r2SCAN+rVV10 gives hexagonal Ca2La3Sb3 [P63/mcm] a D(E_F) with spin-orbit interaction of 0.41 per eV per atom.
r2SCAN meta-GGA predicts that cubic Mo4Cu3O12 [Im-3] has a formation enthalpy of -1.75 eV per atom.